Computed values

[DFT-r2SCAN] Bi2PbBa4 [I-42d]: total magnetic moment per atom = 0.00 μ_B/atom
[r2SCANh] PbTa2O6 [R-3m]: total magnetic moment per atom = 0.00 μ_B/atom
[r2SCAN+rVV10] TcCs2BrCl5 [I4mm]: total magnetic moment per atom = 0.00 μ_B/atom
[r2SCAN+U] NaCrCO7P [P21]: total magnetic moment per atom = 0.18 μ_B/atom
[DFT-r2SCAN] Mn4VB3 [I4/mcm]: total magnetic moment per atom = 0.82 μ_B/atom
[r2SCAN+rVV10] La4Sb2Te [I-42d]: total magnetic moment per atom = 0.00 μ_B/atom
[DFT-r2SCAN] AuIr17La27 [P1] (remark: the magnetic order is undecided): total magnetic moment per atom = 0.04 μ_B/atom
[DFT-r2SCAN] CaMnTiN3 [Imm2]: total magnetic moment per atom = 0.00 μ_B/atom
[r2SCAN+U] Mo8ZnO10 [I41]: total magnetic moment per atom = 0.00 μ_B/atom
[DFT-r2SCAN] Ir7Co3 [C2/m]: total magnetic moment per atom = 0.00 μ_B/atom
[DFT-HSE06] InGaTeO6 [P42nm]: total magnetic moment per atom = 0.00 μ_B/atom
[DFT-r2SCAN] TaSnYb2O6 [C2/m]: total magnetic moment per atom = 0.10 μ_B/atom
[DFT-PBEsol] ScCoTe [F-43m]: total magnetic moment per atom = 0.00 μ_B/atom
[DFT (LDA)] In2AgMnTe4 [I-42m]: total magnetic moment per atom = 0.51 μ_B/atom
[DFT-r2SCAN] BeNi2Si [P21]: total magnetic moment per atom = 0.00 μ_B/atom
[DFT-r2SCAN] InB3P4 [I-42m]: total magnetic moment per atom = 0.00 μ_B/atom
[DFT-r2SCAN] Fe4MgAs12 [Im-3]: total magnetic moment per atom = 0.00 μ_B/atom
[DFT-r2SCAN] Pt3Co7 [C2/m]: total magnetic moment per atom = 1.50 μ_B/atom
[r2SCAN+rVV10] GeSi2P4 [P-1]: total magnetic moment per atom = 0.00 μ_B/atom
[DFT-r2SCAN] ErAlGeO5 [Pbam] (remark: 4f moments left out): total magnetic moment per atom = 0.00 μ_B/atom
[DFT-r2SCAN] MnLaS3 [Pnma]: total magnetic moment per atom = 0.00 μ_B/atom
[DFT-r2SCAN] CuCoYLa [Amm2]: total magnetic moment per atom = 0.11 μ_B/atom
[r2SCAN+U+rVV10] In2GaCrCl6 [R-3]: total magnetic moment per atom = 0.00 μ_B/atom
[DFT-r2SCAN] FeMnNbHf [P4mm]: total magnetic moment per atom = 0.00 μ_B/atom